B4V3 (space group No. 71) / MACE-MPA-0 (machine-learned potential) / conventional cell volume (Z = 2): 120.6 Å³ / volume per atom: 8.613 Å³
Ge3Pt7Si (space group No. 187) / PBEsol (remark: doubtful: it relaxed to a cell whose proportions differ from the given one's by over 8%) / unit cell volume: 172.2 Å³ / number of atoms in the cell: 11
Be6CdHgS8 (space group F-43m) / SCAN / conventional cell volume (64 atoms): 1080 Å³
beta-CoGa / LDA / unit cell volume (2 atoms): 22.11 Å³
In3SbTe2 (space group P-3m1) / PET-OMat-S (machine-learned potential) / volume of the conventional unit cell: 182.6 Å³ / number of atoms in the cell: 6 / volume per atom: 30.43 Å³
CHf3N3Ti (space group No. 107) / PBEsol / volume of the unit cell: 179.3 Å³ / number of atoms in the cell: 16
Fe2CoPd (space group Pmma) / PET-OMat-S (machine-learned potential) / cell volume V (16 atoms): 203.6 Å³ / volume per atom: 12.73 Å³
Cd2SeTe (space group No. 160) / PET-OMat-S+D3(BJ) (machine-learned potential) / cell volume V (hexagonal axes): 379.7 Å³ / number of formula units Z: 3
Sb4SSe3Te2 (space group Cm) / r2SCAN+D3(BJ) / volume of the unit cell: 566.7 Å³ / number of atoms in the cell: 20
Mg2NiPt (space group No. 225) / r2SCAN / conventional cell volume (Z = 4): 235.0 Å³
CuHg2InSe4 (space group No. 8) / r2SCAN+rVV10 / unit cell volume (16 atoms): 423.0 Å³ / volume per atom: 26.44 Å³
KMn2F6 (space group Ima2) / r2SCAN+U / unit cell volume: 590.8 Å³ / number of atoms in the cell: 36
Cr2O5Sr3 (space group No. 71) / r2SCAN / volume of the conventional unit cell (Z = 2): 285.6 Å³
chalcopyrite copper indium diselenide / r2SCAN / unit cell volume: 393.2 Å³ / number of formula units Z: 4 / volume per atom: 24.58 Å³
Pb2HgS3 (space group C2/m) / HSE06 / volume of the unit cell (Z = 2): 312.1 Å³
CrErO4 (space group No. 141) / r2SCAN / unit cell volume (24 atoms): 307.2 Å³
pilsenite (Bi4Te3) / MACE-MPA-0 (machine-learned potential) / volume of the unit cell (hexagonal axes): 764.6 Å³ / number of formula units Z: 3
alpha-Fe2O3 (space group R-3c) / r2SCAN+U+rVV10 / volume of the conventional unit cell (hexagonal axes, Z = 6): 302.1 Å³
Co4GaGeTi2 (space group No. 166) / r2SCAN / cell volume (hexagonal axes, Z = 3): 292.3 Å³
wurtzite AsTl / r2SCAN+rVV10 / unit cell volume (4 atoms): 120.9 Å³
CuHgPu2O8 (space group P2/m) / r2SCAN+U / volume of the unit cell: 162.6 Å³ / number of atoms in the cell: 12 / volume per atom: 13.55 Å³
gallium tribromide (space group No. 167) / PBEsol / unit-cell volume (hexagonal axes): 612.0 Å³ / number of atoms in the cell: 24 / volume per atom: 25.50 Å³
AlNNiSc (space group No. 129) / r2SCAN / cell volume: 102.5 Å³ / number of atoms in the cell: 8 / volume per atom: 12.81 Å³
A15 PtV3 / PET-OMat-S (machine-learned potential) / unit cell volume: 111.3 Å³ / number of formula units Z: 2